monoclinic KWCl$_6$ [C2/c, no. 15] was studied in r2SCAN+U+rVV10, where its EFG V$_{zz}$ (K) equals 0.56 ×10²¹ V/m², its electric field gradient asymmetry η at the potassium nucleus equals 0.54, its magnitude of C$_Q$(K) equals 0.819 MHz, its frequency of the uppermost K NQR line equals 0.429 MHz, its EFG V$_{zz}$ (W) equals 27.2 ×10²¹ V/m² and its electric field gradient asymmetry η at the tungsten nucleus equals 0.63.

Within r²SCAN, the (001) surface of Mo2N [Pmmn] (ending in N over Mo) is found to have a tensile surface stress τ averaged over in-plane directions of 3.7 N/m.